Simulation summary

Q: What does r2SCAN+rVV10 give for orthorhombic TaO₂I (space group Cmcm, orthorhombic) (at 600 K)?
A: The frequency below which heat is carried (50%) is 76 cm-1 and the frequency below which heat is carried (90%) is 313 cm-1.

Q: What does DFT (LDA) give for cubic Na₂LiNiH₆ (space group Fm3̄m, cubic) (at 6 GPa)?
A: The density of states within about 0.2 eV of the Fermi level is 0.254 states/eV per atom.